1. AuIn2 (Fm-3m): DFT-LDA unit cell volume (Z = 4) 269.6 Å³, volume per atom 22.46 Å³
2. SnGeCO (P3m1): DFT (PBEsol) volume of the unit cell (Z = 1) 60.99 Å³
3. hexagonal B1 Co2 (P63/mmc): DFT (PBEsol) unit-cell volume 52.17 Å³, number of formula units Z 2
4. cubic C4 Si3 Sn1 (P-43m): DFT (PBEsol) unit cell volume 92.86 Å³, number of formula units Z 1
5. MgCdZnO3 (Cm): PBE+D3 cell volume V 162.3 Å³, number of formula units Z 2
6. Zr2O (P42/mnm): MS-B86bl volume of the conventional unit cell 96.62 Å³, number of formula units Z 2, volume per atom 16.10 Å³
7. cubic BaPbO3: r2SCAN meta-GGA volume of the unit cell 79.08 Å³, number of atoms in the cell 5
8. LiI (Fm-3m): DFT (PBEsol) unit cell volume (Z = 4) 205.4 Å³
9. trigonal Pb3 S2 Te1 (P-3m1): optB86b-vdW unit cell volume (Z = 2) 345.0 Å³
10. monoclinic As2 Cr1 Cs1 S7 (C2): r2SCAN meta-GGA (remark: not the ground state) unit cell volume 611.0 Å³, number of atoms in the cell 22, volume per atom 27.77 Å³
11. CdZn3O4 (I-42m): SevenNet-l3i5 (machine-learned potential) cell volume 214.9 Å³, number of atoms in the cell 16
12. Zn2AsCl (I-42d): r2SCAN+rVV10 unit cell volume (16 atoms) 365.3 Å³
13. rhombohedral Mn3 O6 W1 (R3): r2SCAN+U cell volume (hexagonal axes, Z = 3) 345.6 Å³
14. hexagonal Li32 Mn1 O64 Ta31 (P-6m2): r2SCAN meta-GGA unit-cell volume 1212 Å³, number of atoms in the cell 128
15. BP (P-6m2): DFT-LDA cell volume 62.05 Å³, number of formula units Z 2
16. orthorhombic Al4 Cu2 Ru1 (Cmmm): MACE-MPA-0 (machine-learned potential) unit cell volume (Z = 2) 204.3 Å³
17. trigonal N2 Si1 Zn1 (P3m1): MACE-MPA-0 (machine-learned potential) cell volume 43.43 Å³, number of formula units Z 1, volume per atom 10.86 Å³
18. tetragonal C4 Ti3 W1 (I4/mmm): GFN1-xTB (tight binding) volume of the conventional unit cell 151.0 Å³, number of atoms in the cell 16, volume per atom 9.438 Å³
19. cubic H6 Li1 Lu1 Ru1 (F-43m): r2SCAN meta-GGA volume of the unit cell (Z = 4) 304.0 Å³, volume per atom 8.445 Å³
20. orthorhombic Ca1 Ga1 La1 Si1 (Amm2): DFT (PBEsol) unit cell volume (Z = 2) 200.4 Å³, volume per atom 25.05 Å³
21. monoclinic As3 Li1 O8 (P21/c): r2SCAN+rVV10 conventional cell volume 429.6 Å³, number of formula units Z 4, volume per atom 8.950 Å³
22. trigonal S5 Se3 Sn1 W3 (P3m1): PBE+D3(BJ) cell volume 232.1 Å³, number of formula units Z 1
23. Pb3ZrHfSnO9 (Cm): DFT (PBE) unit-cell volume (30 atoms) 444.2 Å³
24. triclinic Al1 Na1 O4 Si1 (P1): r2SCAN+rVV10 volume of the unit cell 573.7 Å³, number of atoms in the cell 42